Formula	Space group	Case	Functional	Remark	Result	measured
In2Rh3Mn	P-3m1	-	r2SCAN	-	principal EFG component V_zz at the Mn site 0.11 ×10²¹ V/m²; EFG asymmetry (Mn) 0.00; size of the Mn NMR quadrupolar coupling C_Q 0.860 MHz; maximum manganese nuclear quadrupole resonance (NQR) frequency 0.258 MHz; principal EFG component V_zz at the In site 0.79 ×10²¹ V/m²; EFG asymmetry (In) 0.00	-
chalcopyrite AlCuTe2	-	-	r2SCAN+rVV10	-	phononic thermal conductivity κ_ph parallel to the crystallographic a axis at room temperature from the BTE at the r2SCAN level 11.10 W m-1 K-1; b-axis κ_l at room temperature obtained by solving the BTE with the r²SCAN functional 11.10 W m-1 K-1; c-axis κ_lat at room temperature from first-principles Boltzmann transport (r²SCAN) 10.69 W m-1 K-1; mean free path above which phonons carry half of the heat at room temperature (Boltzmann transport, r²SCAN) 200.0 nm; isotopically pure average lattice thermal conductivity at room temperature (r2SCAN, BTE) 11.23 W m-1 K-1; relative weight of four-phonon processes in the scattering of heat-conducting phonons at room temperature (r2SCAN Boltzmann transport) 16.9 %	thermal conductivity 0.0325 W/(cm K) (chalcopyrite), thermal conductivity 0.032 W/(cm K), or 3.2 W/(m K) (chalcopyrite)
Sn2FeLa	P-1	-	r2SCAN	-	modulus of elasticity in shear 28.9 GPa; modulus of elasticity in tension 75.9 GPa; lateral contraction ratio ν 0.31; ρ 7.17 g/cc; bulk modulus (K) 66.8 GPa; A^U 0.80	-
ZrHfO4	P2_1	-	r2SCAN	-	O rms displacement from equilibrium along a, ⟨u_a²⟩^(1/2), at 298 K 0.069 Å; r.m.s. amplitude of vibration of oxygen parallel to the b axis at 298 K 0.072 Å; √⟨u_c²⟩ of O at 298 K 0.068 Å	-
LaNiSi2	Cmcm	-	r2SCAN	-	stiffness matrix element C11 175 GPa; stiffness matrix element C12 81.0 GPa; stiffness matrix element C13 63.5 GPa; stiffness matrix element C22 197 GPa; stiffness matrix element C23 80.7 GPa; stiffness matrix element C33 213 GPa	-
SnCu3	P6_3/mmc	-	r2SCAN+rVV10	-	formation energy from the elements 0.01 eV per atom	SnCu3 (ε): formation enthalpy -33 kJ/mol (298 K)
Co2SrAsN	Cmcm	-	r2SCAN	-	K_0 95 GPa	-
ZrTa3C4	Pm-3m	-	r2SCAN	-	room-temperature resistivity 21.0 uOhm cm	-
wurtzite GaN	P6_3mc	vacancy–indium defect pair (V_{N}–In_{Ga})	HSE06	-	complex binding energy (positive means attraction) for (In_{Ga}-V_{N})³⁺ formed from In_{Ga}⁰ + V_{N}³⁺ 0.04 eV; complex binding energy (positive means attraction) for (In_{Ga}-V_{N})²⁺ formed from In_{Ga}⁰ + V_{N}²⁺ 0.47 eV; complex binding energy (positive means attraction) for (In_{Ga}-V_{N})⁺ formed from In_{Ga}⁰ + V_{N}⁺ 0.78 eV; complex binding energy (positive means attraction) for (In_{Ga}-V_{N})⁰ formed from In_{Ga}⁰ + V_{N}⁰ 0.83 eV	-
PdCaO3	P6_3mc	on the lattice of CaNiO3	evGW0@r2SCAN	-	calculated E_g^dir 3.496 eV	-
AmOBr	P4/nmm	at 300 K	r2SCAN+rVV10	-	a-axis lattice thermal conductivity 7.2 W m-1 K-1; κ_L along b 7.2 W m-1 K-1; LTC along the c-axis 0.87 W m-1 K-1	-
IrGe	P213	-	PET-MAD-S 1.6 (machine-learned potential)	without LO-TO splitting	highest optical phonon frequency at Γ 216 cm-1	-
Ba2CaWO6	I4/m	O vacancy, site 4e at 0 0 0.27	HSE06	further charges may be stable	E(2+/+) - E_VBM 3.73 eV; E_CBM - E(2+/+) 0.60 eV; E(+/0) - E_VBM 4.01 eV	-
AuPtPdHf	I-4m2	-	PBEsol+SOC	-	ħω_max 23 meV	-
C3H5N3O8	Cmc2_1	-	r2SCAN+rVV10	-	valence-band separation E_v1 − E_v2 0.00 eV	-
Nb2Ni9Au	P4/mmm	-	r2SCAN	-	distance between the nearest niobium and nickel atoms 2.49 Å; minimum Ni–Ni interatomic distance 2.54 Å; distance between the nearest nickel and gold atoms 2.58 Å	-
AlBaSiH	P3m1	-	r2SCAN	-	distance between the nearest aluminum and hydrogen atoms 1.73 Å; distance between the nearest aluminum and silicon atoms 2.53 Å; distance between the nearest barium and hydrogen atoms 2.59 Å	-
Y2OS2	P2_1/c	-	r2SCAN	-	Fröhlich polaron constant α of conduction electrons 3.23; conduction-band polaron binding energy 157 meV; Fröhlich coupling constant α for holes 2.08; hole-polaron binding energy E_b 100 meV; average longitudinal optical (LO) phonon energy 47 meV	-
C3H10Mn2N2Se2	Cmc2_1	-	r2SCAN+rVV10	-	modulus of elasticity in shear 8.8 GPa; modulus of elasticity in tension 23.6 GPa; lateral contraction ratio ν 0.35; ρ 2.60 g/cc; bulk modulus (K) 23.9 GPa; A^U 1.3	-
nickel (111) on a baddeleyite-structured zirconia (−111) substrate	-	-	r2SCAN+rVV10 with HSE06 band edges	-	Schottky barrier Φ_n 1.68 eV	Ni on ZrO2 (cubic): Schottky barrier for electrons 2.04 eV (single crystal, (001) face, yttria-stabilised, about 0.5 monolayer Al at interface, from gap 5.80 eV minus hole barrier, XPS)
AlSr4Sb4	P4_2/nmc	-	r2SCAN+rVV10	-	average volume per atom 34.7 Å^3/atom	-
FeRu2Si	P4/mmm	-	r2SCAN	-	ε_2 at 0.5 eV excluding the intraband (Drude) term 17; ε_2 at 0.75 eV excluding the intraband (Drude) term 22; ε_2 at 1 eV excluding the intraband (Drude) term 19; ε_2 at 1.25 eV excluding the intraband (Drude) term 16; ε_2 at 1.5 eV excluding the intraband (Drude) term 22; ε_2 at 2 eV excluding the intraband (Drude) term 27	-
Hg2RbF8	C2/m	-	r2SCAN+rVV10	-	principal EFG component V_zz at the Rb site 3.93 ×10²¹ V/m²; EFG asymmetry (Rb) 0.09; size of the Rb NMR quadrupolar coupling C_Q 12.7 MHz; maximum rubidium nuclear quadrupole resonance (NQR) frequency 6.35 MHz	-
NaCsO2	C2/c	-	r2SCAN	-	average volume per atom 20.5 Å^3/atom	-